First-principles data

r²SCAN run on BaSr2Zn3O6 (C2, No. 5) (remark: doubtful) finished: directionally averaged hole effective mass (harmonic mean) = 2.438 m_e
GGA-PBEsol run on Sc2ZnSnO6 (R3, No. 146) finished: directionally averaged hole effective mass (harmonic mean) = 1.836 m_e, Hill-averaged shear modulus GH = 64.42 GPa, Hill-averaged Young's modulus = 171.4 GPa, second-order elastic constant C11 = 286.2 GPa, second-order elastic constant C12 = 151.7 GPa